Simulation summary

When trigonal Hf6AlGaN (space group P3m1, #156) (constrained to the Hf6InGaN lattice) is calculated with DFT-PBEsol, the bulk modulus is 119 GPa.
We ran DFT-PBEsol on a neutral Cu-on-Ca antisite in Ca2CuN2 (space group I4/mmm) (25-atom cell) and found that its density of states within about 0.4 eV of the Fermi level is 0.508 states/eV per atom.